Task: estimate the r2SCAN+rVV10 result for Cs2IBr7 (space group I4/mmm).
Answer: ΔH<sub>f</sub> -0.9 eV per atom

Q: What does r2SCAN+rVV10 give for CeRu4Sb12 (space group Im-3)?
A: The ΔH<sub>f</sub> is -0.4 eV per atom.

In the lab, AgCl (Fm-3m) shows a formation enthalpy of -127 kJ/mol, or -0.6581 eV/atom (298.15 K).
Q: What does PET-OMATPES (a learned potential that was trained on r2SCAN), at its own relaxed structure and not DFT's give for rock-salt AgCl (space group Fm-3m)?
A: The ΔH<sub>f</sub> is -0.6 eV per atom.

Q: What does RPA@r2SCAN give for CuAg (space group P6<sub>3</sub>/mmc)?
A: The ΔH<sub>f</sub> is 0.4 eV per atom.